{"formula": "PbZn5Se2Te4", "sg": "P3m1", "xc": "r2SCAN", "unit cell volume [Å³]": 346.3, "number of formula units Z": 1, "volume per atom [Å³]": 28.86}
{"formula": "ordered Cd0.5Mg0.5S", "sg": "P3m1, #156", "xc": "r2SCAN+rVV10", "conventional cell volume (4 atoms) [Å³]": 95.08}
{"formula": "HfNiLi2O4", "sg": "P2/m, #10", "xc": "r2SCAN+U", "unit-cell volume (Z = 1) [Å³]": 78.64}
{"formula": "C11b PdTi2", "xc": "r2SCAN+rVV10", "conventional cell volume [Å³]": 94.94, "number of atoms in the cell": 6, "volume per atom [Å³]": 15.82}
{"formula": "Cu", "xc": "r2SCAN", "conventional cell volume [Å³]": 45.89, "number of atoms in the cell": 4}
{"formula": "Fe2Ca2O7", "sg": "Fd-3m, #227", "xc": "r2SCAN+U", "volume of the unit cell (88 atoms) [Å³]": 978.6}
{"formula": "PdAs2", "sg": "C2/c, #15", "xc": "PBEsol", "volume of the conventional unit cell (Z = 4) [Å³]": 231.8}
{"formula": "Zn4SeSTe2", "sg": "Aem2", "xc": "HSE06", "unit cell volume [Å³]": 800.0, "number of atoms in the cell": 32, "volume per atom [Å³]": 25.00}